Calculated properties

| crystal | space group | functional | result |
|---|---|---|---|
| irarsite (IrAsS) | #198 | PET-OMat-S (machine-learned potential) | conventional cell volume (Z = 4) 200.3 Å³ |
| NiFe | R-3m | GGA-PBEsol | conventional cell volume (hexagonal axes, 6 atoms) 65.23 Å³ |
| Pb2Bi2S7 | Imma | GAM | conventional cell volume 1256 Å³; number of atoms in the cell 44; volume per atom 28.55 Å³ |
| monoclinic Hg4SSeTe2 | #5 | Stillinger-Weber (force field) | conventional cell volume 478.9 Å³; number of formula units Z 2; volume per atom 29.93 Å³ |
| YRh2 | Fd-3m | rev-vdW-DF2 | conventional cell volume (Z = 8) 421.2 Å³; volume per atom 17.55 Å³ |
| trigonal TaSi2C3 | #156 | GGA-PBE | conventional cell volume 70.95 Å³; number of formula units Z 1; volume per atom 11.82 Å³ |
| CsLiPbF6 | P312 | GGA-PBEsol | conventional cell volume (9 atoms) 172.0 Å³ |
| hexagonal ScAgZn4 | #186 | r²SCAN-L | conventional cell volume 191.7 Å³; number of formula units Z 2; volume per atom 15.97 Å³ |
| triclinic CaBO3 | #1 | SCAN+rVV10 | conventional cell volume (10 atoms) 117.6 Å³ |
| orthorhombic FeO(OH) | #29 | r²SCAN | conventional cell volume 126.2 Å³; number of atoms in the cell 16; volume per atom 7.890 Å³ |
| ScInN2 | R-3m | r²SCAN | conventional cell volume (hexagonal axes) 143.9 Å³; number of atoms in the cell 12; volume per atom 11.99 Å³ |
| tetragonal SnPbSeTe | #123 | PET-OMAD-S (machine-learned potential) | conventional cell volume (4 atoms) 119.9 Å³; volume per atom 29.96 Å³ |
| tetragonal TiHfNiAu | #99 | SevenNet-l3i5 (machine-learned potential) | conventional cell volume (4 atoms) 68.10 Å³ |
| cubic TiRh2Zn | #225 | WC | conventional cell volume 220.5 Å³; number of atoms in the cell 16; volume per atom 13.78 Å³ |
| monoclinic W2MoS6 | #8 | rev-vdW-DF2 | conventional cell volume (Z = 2) 322.2 Å³; volume per atom 17.90 Å³ |
| tetragonal Mg3Co4Ge3 | #139 | r²SCAN | conventional cell volume (Z = 2) 279.0 Å³; volume per atom 13.95 Å³ |
| monoclinic BeZnCd4Te6 | #8 | MS0 | conventional cell volume 749.6 Å³; number of formula units Z 2 |
| orthorhombic YGe3N5 | #33 | r²SCAN | conventional cell volume 459.0 Å³; number of atoms in the cell 36 |
| orthorhombic Ba2CdP2 | #36 | GGA-PBEsol | conventional cell volume (Z = 4) 590.3 Å³; volume per atom 29.52 Å³ |
| TiSnVO6 | P42nm | r²SCAN+U | conventional cell volume (18 atoms) 194.0 Å³ |
| orthorhombic LaScAl2O6 | #44 | PET-OMat-S (machine-learned potential) | conventional cell volume 210.6 Å³; number of formula units Z 2; volume per atom 10.53 Å³ |
| Zn2SSe | P3m1 | LDA | conventional cell volume 161.9 Å³; number of atoms in the cell 8; volume per atom 20.24 Å³ |
| tetragonal GaAl2P3 | #119 | PET-OMat-S (machine-learned potential) | conventional cell volume 250.5 Å³; number of formula units Z 2 |
| tetragonal Co2Pt4AuCu | #99 | EAM (force field) | conventional cell volume 109.3 Å³; number of atoms in the cell 8 |
| ZnHfO3 | R3c | PBEsol+U | conventional cell volume (hexagonal axes) 328.7 Å³; number of formula units Z 6 |
| Bi2Te3-type In2Te3 | R-3m | PBE+D3(BJ) | conventional cell volume (hexagonal axes, 15 atoms) 449.7 Å³ |
| hexagonal Hf5NiSb3 | #193 | r²SCAN | conventional cell volume (18 atoms) 359.1 Å³; volume per atom 19.95 Å³ |
| rhombohedral AlSbO3 | #160 | WC | conventional cell volume (hexagonal axes) 167.2 Å³; number of atoms in the cell 15 |
| CeRu4P12 | Im-3 | r²SCAN | conventional cell volume (34 atoms) 523.8 Å³ |
| epsilon-FeSi | - | MACE-MPA-0 (machine-learned potential) | conventional cell volume 85.98 Å³; number of atoms in the cell 8 |
| tetragonal Ho2MgSn2 | #127 | r²SCAN+rVV10 | conventional cell volume 255.6 Å³; number of formula units Z 2 |
| tetragonal RbK3Se2 | #115 | GGA-PBEsol | conventional cell volume 229.2 Å³; number of formula units Z 1 |